Simulation summary

According to hybrid DFT (HSE06), a disordered solid solution of GaSe1−xSx (x = 0.625) (P6_3/mmc, no. 194) has an energy gap Eg (VBM → CB at K) of 2.37 eV.
According to r²SCAN+rVV10 with HSE06 band edges, the yttrium vacancy (V_Y) in Ba2YGaTe5 (Cmc2_1, no. 36) (at the defect's most favorable μ limit) has a defect formation energy at the valence band maximum (q = +3) of 1.55 eV, a defect formation energy at the valence band maximum (q = +2) of 1.27 eV, a defect formation energy at the valence band maximum (q = +1) of 1.11 eV, a defect formation energy at the valence band maximum (q = -1) of 2.70 eV, a defect formation energy at the valence band maximum (q = -2) of 3.62 eV and a defect formation energy at the valence band maximum (q = -3) of 4.15 eV.
At the HISS level, SrRu2SiGe (I4mm, no. 107) shows a calculated band-gap energy of 0.0 eV.
At the hybrid DFT (HSE06) level, AuCuSc2Te4 (I-42m) shows a CBM effective mass of 0.42 m₀.
According to DFT (r2SCAN), hafnium (Fmm2, no. 42) has an unscreened free-carrier plasma energy ħω_p of 4.01 eV, a minimum principal-axis bare plasma energy ħω_p,min of 3.47 eV, a lowest bulk plasmon energy of 16.67 eV, a fraction of incident sunlight absorbed by an opaque specimen of 40 %, a VLT (10 nm film) of 24 % and a width of the hyperbolic region of 0.00 eV.
At the DFT (r2SCAN) level, SrNi5As3 (Cmcm, no. 63) shows a DOS at the Fermi level of 0.51 per eV per atom.
At the DFT (r2SCAN) level, the neutral germanium vacancy (V_Ge) (5-fold site) in SrZn4Ge3 (P4/mmm, no. 123) (32-atom host supercell) shows a density of states within about 0.4 eV of the Fermi energy of 0.217 states/eV per atom.
According to DFT (r2SCAN), SrYMnS4 (P-1, no. 2) has a TCW of -131 K.
At the r²SCAN+U level, ZrWO4 (I4_1/amd, no. 141) shows a mean coefficient of linear thermal expansion at 100 K of 3.3 ×10⁻⁶ K⁻¹, a mean coefficient of linear thermal expansion at 200 K of 6.3 ×10⁻⁶ K⁻¹, a mean coefficient of linear thermal expansion at 300 K of 7.8 ×10⁻⁶ K⁻¹, a mean coefficient of linear thermal expansion at 400 K of 8.5 ×10⁻⁶ K⁻¹, a mean coefficient of linear thermal expansion at 500 K of 8.9 ×10⁻⁶ K⁻¹ and a mean coefficient of linear thermal expansion at 700 K of 9.3 ×10⁻⁶ K⁻¹.
According to DFT (r2SCAN), MnCo2FeN (P4/mmm, no. 123) has a density of states within about 0.2 eV of the Fermi energy of 0.589 states/eV per atom, a degree of spin polarisation around EF of -60.07 % and a largest atomic spin magnetic moment of 3.208 μB.
According to r²SCAN+U, Mg2NiWO6 (R3, no. 146) has a Mg root mean square displacement (1D RMSD) at 298 K of 0.075 Å, a Ni root mean square displacement (1D RMSD) at 298 K of 0.066 Å, a W root mean square displacement (1D RMSD) at 298 K of 0.055 Å and an O root mean square displacement (1D RMSD) at 298 K of 0.073 Å.
According to r²SCAN+rVV10, Zn2GaCr3Te8 (R-3m) (at 600 K) has a lattice thermal conductivity along the a axis of 2.7 W m⁻¹ K⁻¹, a phonon thermal conductivity along b of 2.7 W m⁻¹ K⁻¹ and a κL along c of 2.4 W m⁻¹ K⁻¹.
At the hybrid DFT (HSE06) level, KCdMnBr5 (C2/c, no. 15) shows a largest magnitude of the magnetisation integrated over one Mn-centred atomic sphere of 4.42 μB.
According to r²SCAN + spin-orbit coupling, holes in CsH2AsO4 (Fdd2) (remark: The holes are so heavy that they may hop rather than move in bands, which the calculation assumes) has a maximum PF/τ at 300 K of 6.2 ×10¹⁰ W/(m K² s), a maximum PF/τ at 600 K of 7.0 ×10¹⁰ W/(m K² s) and a maximum PF/τ at 900 K of 6.5 ×10¹⁰ W/(m K² s).
According to r²SCAN and HSE06, Sr5O(AsO4)3 (P6_3/m, no. 176) has a frequency of the highest polar LO mode of 875 cm^-1.
At the r²SCAN+SOC level, a neutral hydrogen interstitial (H_i) in TiNb3C2N2 (R3m, no. 160) (relative to the pure elements, supercell of 32 atoms) shows a defect formation enthalpy ΔHf of 1.7 eV.
According to DFT (r2SCAN), FeP (I4/mmm) has a vt (polycrystal) of 3.062 km s⁻¹ and a Debye temperature from elastic wave velocities of 426.0 K.
At the DFT (r2SCAN) level, Mg14BiSb (P-6m2, no. 187) shows an interband imaginary permittivity ε″ at 3 eV of 6.5 and an interband imaginary permittivity ε″ at 5 eV of 1.4.
According to DFT (r2SCAN), Sr3Au2Al7 (R-3m, no. 166) has a width of the hyperbolic region of 0.00 eV and an interband ε2 averaged over 800–2500 nm of 40.
According to hybrid DFT (HSE06), BaCa2CoF8 (P2/m, no. 10) has a calculated band-gap energy of 5.6 eV.
According to DFT (r2SCAN), barium peroxide (P2_1/c, no. 14) (remark: has imaginary modes) has a softest phonon mode frequency (negative if unstable) of -38 cm^-1 and a highest lattice vibrational frequency of 889 cm^-1.
At the DFT (r2SCAN) level, Sn3W(PO4)6 (R3, no. 146) (temperature: 300 K) shows a 3rd-order/2nd-order force ratio in percent for thermal displacements with classical statistics of 13.
At the r²SCAN+U level, the Na2MnGeO4(011) surface (Pc, no. 7) (a half layer of Na termination above O, from the bulk band edges) shows a surface electron affinity (EA) of 2.7 eV.
According to hybrid DFT (HSE06), zinc-site palladium (Pd_Zn) in wurtzite zinc oxide has a (0/+) level relative to the valence band maximum of 1.21 eV, a (0/+) level's depth below the conduction band minimum of 1.31 eV, a (−/0) level relative to the valence band maximum of 2.45 eV and a (−/0) level's depth below the conduction band minimum of 0.08 eV.
At the r²SCAN+rVV10 level, lithium tetraiodoaluminate (I-4, no. 82) shows a Pugh's ductility index (B/G) of 1.83, a longitudinal acoustic velocity of 2.09 km s⁻¹, a sound velocity vT (shear mode) of 1.17 km s⁻¹, an average sound velocity of 1.31 km s⁻¹, a Debye temperature θD of 115 K and a minimum lattice thermal conductivity of 0.22 W m⁻¹ K⁻¹.
At the DFT (r2SCAN) level, Y5Sc4 (I4/mmm, no. 139) shows an orbital-resolved DOS at EF for Y 4d (eV⁻¹ per Y atom) of 1.11 and an orbital-resolved DOS at EF for Sc 3d (eV⁻¹ per Sc atom) of 0.90.
According to DFT (r2SCAN), Rb2RhF5 (P4/mmm) has a Rb-site Vzz of 3.00 ×10²¹ V/m², a rubidium electric field gradient (EFG) asymmetry parameter of 0.66, an abs(CQ) for Rb of 9.67 MHz, a highest NQR transition frequency for Rb of 5.17 MHz, a Rh-site Vzz of 12.9 ×10²¹ V/m² and a rhodium electric field gradient (EFG) asymmetry parameter of 0.00.
According to OFR2, Y2O (I4_1/amd, no. 141) has a mean atomic volume of 20 A^3/atom.
At the r²SCAN+rVV10 level, Rb2Tl2Te2S (C2/m, no. 12) shows a CIE L* of 63, a CIELAB red-green coordinate a* of 18, a colour coordinate b* of 13 and a CIELAB chroma C* of 22.
According to DFT (r2SCAN), Mg2Pt3Ga2 (R-3m, no. 166) (remark: metallic, and in good metals electrons carry most of the heat) has a Pugh's ductility index (B/G) of 2.12, a longitudinal acoustic velocity of 4.41 km s⁻¹, a sound velocity vT (shear mode) of 2.37 km s⁻¹, an average sound velocity of 2.65 km s⁻¹, a Debye temperature θD of 311 K and a minimum lattice thermal conductivity of 0.79 W m⁻¹ K⁻¹.
At the r²SCAN+rVV10 level, C8H16CaO9P2 (C2/c, no. 15) shows a number of 1s electrons per hydrogen atom in filled states of 0.5, a normalized first moment of the occupied H 1s projected density of states about the VBM of -6.03 eV, a number of 2p electrons per carbon atom in filled states of 3.0, a normalized first moment of the occupied C 2p projected density of states about the VBM of -4.31 eV, a number of 3p electrons per phosphorus atom in filled states of 1.3 and a normalized first moment of the occupied P 3p projected density of states about the VBM of -5.75 eV.
At the DFT (r2SCAN) level, Mg6ZrBi (Amm2) shows a shear modulus G of 25.3 GPa, a Young modulus of 64.7 GPa, a Poisson ratio of 0.28, a ρ_calc of 4.03 g cm⁻³, a bulk modulus (K) of 48.4 GPa and a universal anisotropy factor AU of 1.8.